Simulation summary

Sr2LuSbO6 (space group C2/m, monoclinic)
functional: AM05
V/N: 14 Å³ per atom

Sc(TeO3)F (space group Pnna, orthorhombic)
functional: r²SCAN
density of states effective mass for electrons: 1.8 mₑ
CB effective density of states at 300 K: 5.8e+19 per cm³
splitting between the lowest and second-lowest conduction bands: 0.00 eV
hole mass: 2.5 mₑ
density of states effective mass of holes: 3.8 mₑ
N_V (300 K): 1.8e+20 per cm³

GaAl2BAs4 (space group R3m)
functional: PBEsol+D3(BJ)
remark: doubtful: the gap is so narrow that the bands may be inverted
m_h* (harmonic average over directions): 0.144 mₑ

C12H8O2 (space group P2_1/c, monoclinic)
functional: r2SCAN+rVV10 shifted to the HSE06 gap
computed energy difference ΔE (absorption onset minus band gap): 0.29 eV
threshold energy for direct absorption of 10 per micrometer: 2.00 eV
photovoltaic efficiency limit of a 0.5 μm film from direct optical transitions: 21.6 %

CuIn2PS2 (space group I-4m2)
functional: r²SCAN
relative change in cell parameter a (%) for a relative volume change of 1%: 0.31
Δc/c (%) per 1% ΔV/V: 0.38

ordered CdSe0.5S0.5(102) (space group I-42d, tetragonal), top layer Cd2SeS, then Cd2SeS
functional: r2SCAN+rVV10
change in distance of the outermost Cd atoms from the slab midplane on relaxation: -0.49 Å
change in distance of the outermost Se atoms from the slab midplane on relaxation: 0.24 Å
change in distance of the outermost S atoms from the slab midplane on relaxation: 0.13 Å

arsenic triselenide (As2Se3) (space group Pnma, orthorhombic), H interstitial (H_{i}), in the growth that favours it most
functional: r2SCAN+rVV10 with HSE06 band edges
remark: The perfect crystal gains by a distortion that a defect or a carrier set off in another calculation, so it is probably unstable at 0 K, and these numbers are for the undistorted form
formation energy with the Fermi level at midgap: 1.02 eV

Hf2(CN2)N2 (space group P-3m1), Zr on Hf's site, in equilibrium with the phases into which the crystal would decompose
functional: r2SCAN with HSE06 band edges
remark: further charges may be stable
defect formation energy ΔH_D,q (q = +2, E_F = E_V): 0.06 eV
defect formation energy ΔH_D,q (q = 0, E_F = E_V): 0.11 eV
defect formation energy ΔH_D,q (q = -1, E_F = E_V): 4.04 eV
defect formation energy ΔH_D,q (q = -2, E_F = E_V): 7.20 eV

Pr2O2(CN2) (space group P-3m1, trigonal)
functional: r²SCAN
remark: 4f levels left out
distance to the convex hull: 0.0 meV/atom
density: 5.19 g/cm^3

BaCaBiI (space group R-3m, rhombohedral)
functional: r2SCAN+rVV10
energy offset between the first and second valence bands: 0.00 eV

barium orthoborate (Ba3(BO3)2) (space group R-3c, rhombohedral), n-type carriers
functional: r2SCAN+SOC
thermoelectric power (TEP) at 600 K with doping of 1e+18 per cubic centimetre: -625 uV/K
thermoelectric power (TEP) at 600 K with doping of 1e+19 per cubic centimetre: -431 uV/K
thermoelectric power (TEP) at 600 K with doping of 1e+20 per cubic centimetre: -265 uV/K
thermoelectric power (TEP) at 600 K with doping of 1e+21 per cubic centimetre: -142 uV/K

L12 CuAu3
functional: r²SCAN
electric field gradient V_zz at Cu: 0.00 ×10²¹ V/m²